Simulation summary

Ti8Ga4CN3 in P-3m1, trigonal / r²SCAN (remark: metallic, and in good metals electrons carry most of the heat) / bulk over shear modulus 1.39 / longitudinal sound speed 7.56 km/s / transverse sound speed 4.59 km/s / mean sound speed 5.07 km/s / Debye temperature 641 K / minimum lattice thermal conductivity 1.7 W/(m K)
AgB2PO6 in C2/c, monoclinic / r2SCAN+rVV10 / bulk over shear modulus 1.76 / longitudinal sound speed 4.63 km/s / transverse sound speed 2.63 km/s / mean sound speed 2.92 km/s / Debye temperature 390 K / minimum lattice thermal conductivity 1.1 W/(m K)
GdNi12B6 in R-3m, rhombohedral / r²SCAN (remark: metallic, and in good metals electrons carry most of the heat) / bulk over shear modulus 1.99 / longitudinal sound speed 6.58 km/s / transverse sound speed 3.61 km/s / mean sound speed 4.02 km/s / Debye temperature 558 K / minimum lattice thermal conductivity 1.7 W/(m K)
(H3O)(HF)F in P21/c / r2SCAN+rVV10 / bulk over shear modulus 2.07 / longitudinal sound speed 4.05 km/s / transverse sound speed 2.20 km/s / mean sound speed 2.45 km/s / Debye temperature 372 K / minimum lattice thermal conductivity 1.2 W/(m K)
KTlBr4 in Pnna, orthorhombic / r2SCAN+rVV10 / bulk over shear modulus 2.44 / longitudinal sound speed 2.21 km/s / transverse sound speed 1.14 km/s / mean sound speed 1.27 km/s / Debye temperature 116 K / minimum lattice thermal conductivity 0.23 W/(m K)
SrZnCo2F8 in P2/m / r2SCAN+U / bulk over shear modulus 2.18 / longitudinal sound speed 4.72 km/s / transverse sound speed 2.52 km/s / mean sound speed 2.81 km/s / Debye temperature 354 K / minimum lattice thermal conductivity 0.97 W/(m K)
GaVO4 in Pnc2, orthorhombic / r²SCAN / bulk over shear modulus 2.81 / longitudinal sound speed 7.49 km/s / transverse sound speed 3.68 km/s / mean sound speed 4.13 km/s / Debye temperature 576 K / minimum lattice thermal conductivity 1.8 W/(m K)
Ru5CuSi4 in P4/mmm, tetragonal / r²SCAN (remark: metallic, and in good metals electrons carry most of the heat) / bulk over shear modulus 2.53 / longitudinal sound speed 6.56 km/s / transverse sound speed 3.34 km/s / mean sound speed 3.74 km/s / Debye temperature 481 K / minimum lattice thermal conductivity 1.4 W/(m K)
Ba2CuScO4 in P4/mmm, tetragonal / r²SCAN / bulk over shear modulus 2.51 / longitudinal sound speed 5.22 km/s / transverse sound speed 2.66 km/s / mean sound speed 2.98 km/s / Debye temperature 346 K / minimum lattice thermal conductivity 0.89 W/(m K)
MnTaTe4 in P-3m1, trigonal / r2SCAN+rVV10 (remark: metallic, and in good metals electrons carry most of the heat) / bulk over shear modulus 1.95 / longitudinal sound speed 2.61 km/s / transverse sound speed 1.44 km/s / mean sound speed 1.60 km/s / Debye temperature 158 K / minimum lattice thermal conductivity 0.34 W/(m K)
HfCrGa5 in P4/mmm, tetragonal / r²SCAN (remark: metallic, and in good metals electrons carry most of the heat) / bulk over shear modulus 1.88 / longitudinal sound speed 4.48 km/s / transverse sound speed 2.50 km/s / mean sound speed 2.78 km/s / Debye temperature 324 K / minimum lattice thermal conductivity 0.81 W/(m K)
Fe3Pd12Ga in P4/mmm / r²SCAN (remark: metallic, and in good metals electrons carry most of the heat) / bulk over shear modulus 2.82 / longitudinal sound speed 5.00 km/s / transverse sound speed 2.45 km/s / mean sound speed 2.75 km/s / Debye temperature 337 K / minimum lattice thermal conductivity 0.93 W/(m K)
Y6Co2Ge in Immm, orthorhombic / r²SCAN (remark: metallic, and in good metals electrons carry most of the heat) / bulk over shear modulus 2.01 / longitudinal sound speed 4.16 km/s / transverse sound speed 2.28 km/s / mean sound speed 2.54 km/s / Debye temperature 260 K / minimum lattice thermal conductivity 0.57 W/(m K)
TaW4Mo3 in Pmmm, orthorhombic / r²SCAN (remark: metallic, and in good metals electrons carry most of the heat) / bulk over shear modulus 2.12 / longitudinal sound speed 5.49 km/s / transverse sound speed 2.95 km/s / mean sound speed 3.30 km/s / Debye temperature 389 K / minimum lattice thermal conductivity 1.0 W/(m K)
Ba2Mg6ZnGa in R-3m, rhombohedral / r²SCAN (remark: metallic, and in good metals electrons carry most of the heat) / bulk over shear modulus 1.41 / longitudinal sound speed 4.32 km/s / transverse sound speed 2.60 km/s / mean sound speed 2.88 km/s / Debye temperature 280 K / minimum lattice thermal conductivity 0.57 W/(m K)
La2Rh4GeSb3 in P-4m2, tetragonal / r²SCAN (remark: metallic, and in good metals electrons carry most of the heat) / bulk over shear modulus 3.02 / longitudinal sound speed 4.53 km/s / transverse sound speed 2.17 km/s / mean sound speed 2.44 km/s / Debye temperature 264 K / minimum lattice thermal conductivity 0.65 W/(m K)